Calculated properties

[rev-vdW-DF2] NaCl-type TmAs: ΔE_f = -1.56 eV/atom [observed: formation enthalpy = -72.8 kcal/mol (NaCl structure)]
[DFT (r2SCAN)] Ti-Zn-Bi compound TiZnBi (I4/mmm): volume per atom = 20.4 A^3/atom
[r²SCAN+U] sodium thorium plutonium fluoride Na₂ThPuF₈ (I4̄m2): saturation magnetisation μ_0M_s = 0.39 T
[PET-OMAD-S (machine-learned potential)] indium gold aluminum nitride In₅AuAlN₇ (R3m): ΔE_f = 0.22 eV/atom
[r²SCAN+U] Cu₃O₂(SeO₄) (Cmcm): average QTAIM atomic volume of Cu = 11.1 Å^3, average QTAIM atomic volume of Se = 8.8 Å^3, average QTAIM atomic volume of O = 14.1 Å^3
[hybrid DFT (HSE06)] Ca-Ag-Bi compound Ca₂AgBi (Fm3̄m) (remark: without spin-orbit coupling): computed band gap = 0.00 eV
[r²SCAN+rVV10 shifted to the HSE06 gap] C₁₀H₁₂Cl₂CuN₄O₂ (P1̄): photon energy at which the direct absorption coefficient reaches 1 μm⁻¹ = 3.35 eV, computed blueshift of the absorption onset from the bandgap = 0.03 eV, photon energy at which the direct absorption coefficient reaches 10 μm⁻¹ = 4.89 eV, direct absorption coefficient at 589 nm = 0.00 per μm, ideal solar cell efficiency for a 0.5 μm thick absorber with direct absorption only = 0.7 %
[r²SCAN+rVV10] AcHAt2 (R3m): ΔE_f = -1.34 eV/atom
[r²SCAN+rVV10] barium calcium selenide Ba₂CaSe₃ (P3̄m1), at 300 K: ω at 50% κ_ph accumulation (100 nm grains) = 61 1/cm, ω at 90% κ_ph accumulation (100 nm grains) = 115 1/cm
[hybrid DFT (HSE06)] Sc₄AsS₄ (C2/m), +1.5% uniaxial strain along [100]: computed band gap = 0.00 eV
[DFT (r2SCAN)] Ca-Mg compound Ca₅Mg₂ (R3̄m): volume per atom = 36.1 A^3/atom
[DFT (r2SCAN)] AgCu₂TeS (P2₁/m): color coordinate L* = 54, colour parameter a* = -9, CIELAB b* (+ yellow, − blue) = -7, metric chroma C*_ab = 12
[HSE06 + spin-orbit coupling] La2GaAlO6 (C2/m), electrons: peak τ-scaled power factor σS²/τ at room temperature = 3.1 ×10¹⁰ W/(m K² s), peak τ-scaled power factor σS²/τ at 600 K = 8.3 ×10¹⁰ W/(m K² s), peak τ-scaled power factor σS²/τ at 900 K = 18 ×10¹⁰ W/(m K² s)
[r²SCAN+rVV10] Cmcm HfGe2(010) on F-43m SiC(110): shortest interatomic distance across the interface = 2.05 angstrom, interfacial dipole energy = -0.411 eV
[r²SCAN and HSE06] Gd(SO₄)F (Pnma): ε(0) = 8.0
[r²SCAN-L] Ti₄AlN₃ MAX phase: computed band gap = 0.00 eV [observed: band gap = 0 eV (a metal, no gap)]
[r²SCAN+U] Mo(PO4)F (C2/m), at 600 K: median phonon MFP for thermal transport = 5.9 nm, median speed of heat-carrying phonons = 3.1 km s⁻¹, median relaxation time of heat-carrying phonons = 1.6 ps
[r²SCAN+rVV10] LiPd2S3 (R-3m): principal EFG component V_zz at the Li site = -0.02 ×10²¹ V/m², EFG asymmetry (Li) = 0.00, abs(C_Q) for Li = 0.019 MHz, maximum lithium nuclear quadrupole resonance (NQR) frequency = 0.010 MHz, principal EFG component V_zz at the S site = -3.51 ×10²¹ V/m², EFG asymmetry (S) = 0.48
[DFT (r2SCAN)] Ca-Ir-Zn-Ga compound CaIrZnGa (C2/m): D(E_F) = 0.37 per eV per atom
[DFT (r2SCAN)] W₂Fe₅SiB₂ (P4/mbm): tungsten 5d occupation number per atom = 4.9, band center ε_5d − E_F of occupied W states = -3.52 eV, iron 3d occupation number per atom = 6.9, band center ε_3d − E_F of occupied Fe states = -2.53 eV, silicon 3p occupation number per atom = 2.9, band center ε_3p − E_F of occupied Si states = -5.07 eV
[Boltzmann equation in r²SCAN, with Sb's mass set to 74.9] LaMnSbO (P4/nmm), temperature: 300, mass of: Sb, mass: 74.9: average frequency-normalised phonon broadening at room temperature from Boltzmann transport in r2SCAN with a modified mass for one element = 1.47 %, wave-like tunneling fraction of the lattice thermal conductivity at room temperature from the Boltzmann transport equation in r2SCAN with the mass of one element altered = 1.17 %, r2SCAN BTE 4ph share of heat-carrying phonon scattering at room temperature with mass substitution on one element = 6.9 %, Λ_50 at room temperature (phonon BTE, r2SCAN, mass of one element changed) = 43.4 nm
[DFT (r2SCAN)] GaNbF6 (R-3): pressure coefficient of the band gap dE_g/dP = -299 meV/GPa, computed band-gap deformation potential dE_g/d ln V = 2.41 eV, computed change in the smallest direct energy gap per unit volumetric strain = 2.41 eV, hydrostatic bulk modulus = 8.1 GPa
[MACE-MPA-0 (machine-learned potential)] hafnium zirconium carbide HfZr₃C (Pm3̄m): lowest ω_opt(Γ) (< 0 if imaginary) = 72.98 1/cm
[DFT (r2SCAN)] CoPtNi3 (I4mm), (110) surface, 3.6 Å film (remark: doubtful: it includes the strain energy of another functional's geometry): specific surface energy = 2.25 J m-2